Computed values

crystal	space group	functional	calculated Eg,dir − Eg (G0W0, no excitonic effects) [eV]
Na3Ag3W2O6F6	R-3, No. 148	G0W0 from r2SCAN	0.27
Lu2ZnS4	Fd-3m, No. 227	G0W0 from r2SCAN	0.00